HfTaB$_{4}$ (hafnium tantalum boride) (space group P6/mmm) / r2SCAN / absorption of a small sphere in water (400 to 700 nm): 19 μm²/μm³ / absorption of a small sphere in water (700 to 1350 nm): 4.4 μm²/μm³